r2SCAN+rVV10 predicts that C₄H₄Cl₄O₃ [No. 14] has a first-neighbor distance r(C–H) of 1.09 angstrom, a first-neighbor distance r(C–O) of 1.38 angstrom and a first-neighbor distance r(C–Cl) of 1.78 angstrom. r2SCAN meta-GGA predicts that BaRh₂SnSb [No. 129] has a first-neighbor distance r(Rh–Sb) of 2.67 angstrom, a first-neighbor distance r(Rh–Sn) of 2.70 angstrom and a first-neighbor distance r(Ba–Rh) of 3.52 angstrom. r2SCAN meta-GGA gives ScPaTi₂O₈ [No. 82] a first-neighbor distance r(Ti–O) of 1.85 angstrom, a first-neighbor distance r(Sc–O) of 2.20 angstrom and a first-neighbor distance r(Pa–O) of 2.24 angstrom. r2SCAN+rVV10 gives Li₃CeY₂Te₆ [No. 12] a first-neighbor distance r(Li–Te) of 2.99 angstrom, a first-neighbor distance r(Y–Te) of 3.08 angstrom and a first-neighbor distance r(Ce–Te) of 3.17 angstrom. r2SCAN meta-GGA gives ScZrIr₂ [No. 123] a first-neighbor distance r(Sc–Ir) of 2.81 angstrom and a first-neighbor distance r(Zr–Ir) of 2.83 angstrom. r2SCAN meta-GGA predicts that YScS₂ [No. 166] has a first-neighbor distance r(Sc–S) of 2.63 angstrom and a first-neighbor distance r(Y–S) of 2.75 angstrom. r2SCAN meta-GGA gives ScMnRuAl [No. 216] a first-neighbor distance r(Mn–Al) of 2.71 angstrom, a first-neighbor distance r(Sc–Mn) of 2.71 angstrom and a first-neighbor distance r(Sc–Ru) of 2.71 angstrom. r2SCAN meta-GGA gives LiTl₂ScF₆ [No. 225] a first-neighbor distance r(Sc–F) of 2.03 angstrom, a first-neighbor distance r(Li–F) of 2.14 angstrom and a first-neighbor distance r(Tl–F) of 2.95 angstrom. r2SCAN meta-GGA predicts that Hf₃Cu₂In₃ [No. 189] has a first-neighbor distance r(Hf–Cu) of 2.75 angstrom and a first-neighbor distance r(Cu–In) of 2.86 angstrom. r2SCAN meta-GGA gives Nb₅MoMn₄ [No. 123] a first-neighbor distance r(Nb–Mn) of 2.65 angstrom and a first-neighbor distance r(Nb–Mo) of 2.73 angstrom. r2SCAN meta-GGA gives SrIrPtGe₂ [No. 129] a first-neighbor distance r(Ir–Ge) of 2.50 angstrom, a first-neighbor distance r(Pt–Ge) of 2.52 angstrom and a first-neighbor distance r(Sr–Pt) of 3.29 angstrom. r2SCAN meta-GGA gives Fe₂Pt₅ [No. 15] a first-neighbor distance r(Fe–Pt) of 2.61 angstrom. r2SCAN meta-GGA gives Ba₃Au₄Sn₂ [No. 12] a first-neighbor distance r(Au–Sn) of 2.72 angstrom and a first-neighbor distance r(Ba–Au) of 3.55 angstrom. r2SCAN meta-GGA gives Sc₃Hf₃FeTe₂ [No. 38] a first-neighbor distance r(Hf–Fe) of 2.56 angstrom, a first-neighbor distance r(Sc–Fe) of 2.92 angstrom and a first-neighbor distance r(Sc–Te) of 3.00 angstrom. r2SCAN meta-GGA predicts that TiNbP [No. 62] has a first-neighbor distance r(Ti–P) of 2.45 angstrom and a first-neighbor distance r(Nb–P) of 2.59 angstrom. r2SCAN+rVV10 gives CsAuBr₂Cl [No. 139] a first-neighbor distance r(Au–Cl) of 2.32 angstrom, a first-neighbor distance r(Au–Br) of 2.49 angstrom and a first-neighbor distance r(Cs–Br) of 3.84 angstrom. r2SCAN+U predicts that CsRb2PuBr6 [P21/c] has a first-neighbor distance r(Pu–Br) of 2.87 angstrom, a first-neighbor distance r(Rb–Br) of 3.43 angstrom and a first-neighbor distance r(Cs–Br) of 3.50 angstrom. r2SCAN meta-GGA gives YCoSb [Pnma] a first-neighbor distance r(Co–Sb) of 2.59 angstrom and a first-neighbor distance r(Y–Co) of 2.93 angstrom. r2SCAN+rVV10 gives PaHBr₆ [No. 2] a first-neighbor distance r(H–Br) of 1.71 angstrom and a first-neighbor distance r(Pa–Br) of 2.66 angstrom. r2SCAN meta-GGA predicts that Sc₆AsP₅ [No. 12] has a first-neighbor distance r(Sc–P) of 2.64 angstrom and a first-neighbor distance r(Sc–As) of 2.71 angstrom. r2SCAN+U gives Sr2LaMn2O7 [I4/mmm] a first-neighbor distance r(Mn–O) of 1.90 angstrom, a first-neighbor distance r(Sr–O) of 2.47 angstrom and a first-neighbor distance r(La–O) of 2.67 angstrom. r2SCAN meta-GGA gives BaLaInO₄ [No. 29] a first-neighbor distance r(In–O) of 2.13 angstrom, a first-neighbor distance r(La–O) of 2.35 angstrom and a first-neighbor distance r(Ba–O) of 2.53 angstrom. r2SCAN meta-GGA gives ScMgPdIn [No. 216] a first-neighbor distance r(Mg–Pd) of 2.92 angstrom, a first-neighbor distance r(Sc–In) of 2.92 angstrom and a first-neighbor distance r(Sc–Pd) of 2.92 angstrom. r2SCAN meta-GGA predicts that PdPt₂Sb₂ [No. 166] has a first-neighbor distance r(Pt–Sb) of 2.62 angstrom and a first-neighbor distance r(Pd–Pt) of 2.79 angstrom. r2SCAN meta-GGA predicts that ScAl₃ [No. 139] has a distance between nearest aluminum atoms of 2.85 angstrom and a first-neighbor distance r(Sc–Al) of 2.85 angstrom. r2SCAN+U+rVV10 predicts that CrPaCl6 [C2/m] has a first-neighbor distance r(Cr–Cl) of 2.42 angstrom and a first-neighbor distance r(Pa–Cl) of 2.59 angstrom. r2SCAN+rVV10 gives Na₂CdSnCl₆ [No. 146] a first-neighbor distance r(Cd–Cl) of 2.60 angstrom, a first-neighbor distance r(Na–Cl) of 2.72 angstrom and a first-neighbor distance r(Sn–Cl) of 2.77 angstrom. r2SCAN+rVV10 predicts that CuTa₂S₄ [No. 156] has a first-neighbor distance r(Cu–S) of 2.18 angstrom and a first-neighbor distance r(Ta–S) of 2.45 angstrom. r2SCAN+U gives TlSn₂MoF₈ [No. 2] a first-neighbor distance r(Sn–F) of 2.03 angstrom, a first-neighbor distance r(Mo–F) of 2.06 angstrom and a first-neighbor distance r(Tl–F) of 2.73 angstrom. r2SCAN meta-GGA gives YAu₂ZnAl [No. 119] a first-neighbor distance r(Au–Al) of 2.62 angstrom, a first-neighbor distance r(Au–Zn) of 2.62 angstrom and a first-neighbor distance r(Y–Au) of 3.13 angstrom. r2SCAN meta-GGA gives Y₂AgC [No. 166] a first-neighbor distance r(Y–C) of 2.50 angstrom and a first-neighbor distance r(Y–Ag) of 3.14 angstrom. r2SCAN meta-GGA gives SrAg2In [Pnma] a first-neighbor distance r(Ag–In) of 2.78 angstrom and a first-neighbor distance r(Sr–Ag) of 3.33 angstrom.